{"compound": "Gd5O12Pd2", "space_group": "#12", "method": "HSE", "calculated E_g (one spin channel) [eV]": 3.35}
{"compound": "Bi3(TeO6)(BO3)", "space_group": "P63", "system": "Be on B's site, in the growth that favours it most", "method": "r2SCAN with HSE06 band edges", "remark": "further charges may be stable", "energy of formation for net charge +1 with the electron chemical potential at the VBM [eV]": 1.24, "energy of formation for net charge -1 with the electron chemical potential at the VBM [eV]": 2.55}
{"compound": "Sr2InNbO6", "space_group": "P21/c", "system": "N on O's site, site 4e at 0.19 0.21 0.46", "method": "DD-RSH-CAM", "remark": "further charges may be stable", "(3+/2+) level relative to the valence band maximum [eV]": 2.27, "(3+/2+) level's depth below the conduction band minimum [eV]": 4.27, "(2+/0) level relative to the valence band maximum [eV]": 2.68, "(2+/0) level's depth below the conduction band minimum [eV]": 3.85, "acceptor ionization energy (0/-) [eV]": 2.79, "(0/-) level's depth below the conduction band minimum [eV]": 3.75}
{"compound": "BiCaO5Ta", "space_group": "#61", "method": "r2SCAN + spin-orbit coupling", "SOC-induced valence-band spin splitting [meV]": 0.00, "spin-splitting coefficient α_VB [eV Å]": 0.00, "conduction-electron spin splitting [meV]": 0.00, "SOC-induced spin-splitting parameter α (conduction band) [eV Å]": 0.00}
{"compound": "Er2MgSe4 spinel", "method": "r2SCAN+rVV10", "one-dimensional rms displacement of Er atoms at 298 K [Å]": 0.102, "one-dimensional rms displacement of Mg atoms at 298 K [Å]": 0.110, "one-dimensional rms displacement of Se atoms at 298 K [Å]": 0.102}
{"compound": "BaFe2In9", "space_group": "#191", "method": "r²SCAN", "principal EFG component V_zz at the Ba site [×10²¹ V/m²]": -0.70, "(V_xx − V_yy)/V_zz at the Ba site": 0.32, "magnitude of the Ba quadrupole coupling constant [MHz]": 3.98, "highest Ba NQR frequency [MHz]": 2.03, "principal EFG component V_zz at the Fe site [×10²¹ V/m²]": 4.35, "(V_xx − V_yy)/V_zz at the Fe site": 0.16}
{"compound": "Ba3OSb2", "space_group": "#55", "method": "r2SCAN+rVV10 with HSE06 band edges", "Fermi-level limit for hole doping measured upward from the top of the valence band [eV]": -0.09, "n-type doping limit below the CBM [eV]": -0.34}
{"compound": "B2Li4MnO6", "space_group": "#58", "method": "HSE", "calculated E_gap [eV]": 4.92}
{"compound": "InLa14Sc", "space_group": "#123", "method": "r²SCAN", "principal EFG component V_zz at the Sc site [×10²¹ V/m²]": -0.64, "(V_xx − V_yy)/V_zz at the Sc site": 0.00, "magnitude of the Sc quadrupole coupling constant [MHz]": 3.42, "highest Sc NQR frequency [MHz]": 0.733, "principal EFG component V_zz at the In site [×10²¹ V/m²]": 1.53, "(V_xx − V_yy)/V_zz at the In site": 0.00}
{"compound": "ordered ZnIn0.5Ga4.5", "space_group": "#191", "method": "r²SCAN", "imaginary part of the interband dielectric function at 3 eV": 8.6, "imaginary part of the interband dielectric function at 5 eV": 1.8}
{"compound": "Bi6O12Pb", "space_group": "#2", "method": "Slack's formula on r2SCAN's elastic constants", "lattice thermal conductivity at 300 K from the Slack model [W/(m K)]": 1.0}
{"compound": "GePt2SrZn", "space_group": "#119", "method": "GGA-PBEsol", "remark": "without LO-TO splitting", "maximum zone-center phonon frequency (no LO-TO splitting) [cm^-1]": 203}